Simulation summary

Task: estimate the LDA against the same mixture relaxed again result for Ti3ZnN (Cmcm, no. 63) (compare: mixture).
Answer: formation energy with respect to competing phases (LDA) -29 meV/atom